First-principles data

Hf4Ni3P8 (P-4m2)
functional: r2SCAN
permittivity at 633 nm (ε1): -1.2
permittivity at 633 nm (ε2): 19

Pd₆HfSb (P4/mmm)
functional: r2SCAN
permittivity at 633 nm (ε1): 7.7
permittivity at 633 nm (ε2): 27

Ga₄Ti₂Er (I4/mmm)
functional: r2SCAN
permittivity at 633 nm (ε1): 4.5
permittivity at 633 nm (ε2): 22

Au₈CuPt₂ (C2/m)
functional: r2SCAN
permittivity at 633 nm (ε1): -8.0
permittivity at 633 nm (ε2): 15

Ga₄Pt₆Ca (P6̄m2)
functional: r2SCAN
permittivity at 633 nm (ε1): -1.9
permittivity at 633 nm (ε2): 20

Bi₄Ga₂In₃ (C2/m)
functional: r2SCAN+rVV10
permittivity at 633 nm (ε1): -21
permittivity at 633 nm (ε2): 33

La3Bi2S (P-3m1)
functional: r2SCAN+rVV10
permittivity at 633 nm (ε1): 8.2
permittivity at 633 nm (ε2): 8.8

ZnCo₂Hf (P4/mmm)
functional: r2SCAN
permittivity at 633 nm (ε1): 6.0
permittivity at 633 nm (ε2): 27